First-principles data

Formula & Symmetry & Functional & Remark & Magnetic moment [μB per formula unit] \\
\hline
K-Ba-Au-Bi compound KBa₂Au₂Bi & P3̄m1, no. 164 & r2SCAN+rVV10 & - & 0.00 \\
cubic MnTi₂O₄ & - & DFT-LDA & another spin order may be lower & 3.98 \\
scandium niobium oxide Sc₂NbO₅ & Pbcn, no. 60 & r2SCAN meta-GGA & - & 0.00 \\
stephanite (Ag₅SbS₄) & - & DFT (PBE) & - & 0.00 \\
lanthanum zinc arsenide LaZn₃As₃ & C2/m, no. 12 & r2SCAN meta-GGA & - & 0.00 \\
NiPt & Amm2 & TASK & another spin order may be lower & 1.29 \\
chromium titanium hafnium nitride CrTiHfN₃ & I4mm, no. 107 & WC & another spin order may be lower & 2.04 \\
yttrium rhodium fluoride Y₁₁RhF₃₆ & P1, no. 1 & r2SCAN meta-GGA & - & 0.00 \\
rock-salt CrN & Fm3̄m, no. 225 & r2SCAN meta-GGA & not the ground state & 2.94 \\
copper gallium chromium oxide CuGaCrO₄ & C2/c, no. 15 & r2SCAN+U & - & 2.00 \\
Sc-Ni compound Sc₂Ni₇ & P6₃/mmc, no. 194 & r2SCAN meta-GGA & - & 1.8 \\
Ag₂HgGeSe₄ & Pmn2₁, no. 31 & r2SCAN+rVV10 & - & 0.00 \\